First-principles data

Compound & Space group & Method & Unit cell volume (Z = 4) [Å³] \\
\hline
rock-salt VN & Fm-3m & DFT (LDA) & 66.10 \\